DFT results

r²SCAN run on Pd12CuB4 (space group Im-3) finished: lightness (L*) = 80, color coordinate a* = -3, b* (CIELAB color) = 9, chroma (C*_ab) = 10
r²SCAN shifted to the HSE06 gap run on Ag4HgGe2S7 (space group Cc) finished: calculated absorption onset relative to the band gap = 0.09 eV, absorption threshold for vertical transitions at α = 10 μm⁻¹ = 2.61 eV, optical absorption coefficient for vertical transitions at a wavelength of 589 nm = 5.0 per μm, ideal solar cell efficiency for a 0.5 μm thick absorber with direct absorption only = 26.4 %
r²SCAN run on Ba3Pt8Ag (space group R3m) finished: bare intraband plasma frequency ħω_p = 3.93 eV, smallest eigenvalue of the unscreened plasma frequency tensor = 3.85 eV, lowest-energy plasmon = 11.48 eV, solar absorptance of an opaque sample = 45 %, daylight transmittance of a 10 nm film = 23 %, width of the energy range where the principal components of Re ε differ in sign = 0.00 eV
r²SCAN with spin–orbit coupling run on NaCuZn2Cl6 (space group C2/c) finished: VB spin splitting = 0.00 meV, k-linear spin-splitting coefficient of the valence band = 0.00 eV Å, spin-splitting energy ΔE (CB) = 0.00 meV, CB spin-splitting coefficient α = 0.00 eV Å
DD-RSH-CAM run on ScVO4 (space group Cmcm), interstitial V finished: transition level ε(4+/3+) measured from the VBM = 2.30 eV, transition level ε(4+/3+) measured down from the CBM = 3.96 eV, transition level ε(3+/2+) measured from the VBM = 2.99 eV, transition level ε(3+/2+) measured down from the CBM = 3.27 eV, transition level ε(2+/0) measured from the VBM = 3.55 eV, transition level ε(2+/0) measured down from the CBM = 2.70 eV
r²SCAN+rVV10 run on film of orthorhombic P(010) on rhombohedral NiCl2(0001) finished: work of separation = 0.259 J/m², minimum interfacial distance = 3.50 angstrom, interface dipole potential = -0.359 eV
GGA-PBEsol run on FePdSb (space group P4/nmm), spin spiral, turn angle 90° finished: density of electronic states g(E) within roughly 0.4 eV on either side of the Fermi level = 0.855 states/eV per atom, maximum site-projected spin moment = 2.333 μB, energy difference E − E(ferromagnetic start) = 57.13 meV per Fe atom
HSE06 run on HoSbTe3 (space group R3m) (remark: 4f levels left out) finished: calculated min. direct gap = 1.10 eV, calculated E_g (with SOC) = 0.59 eV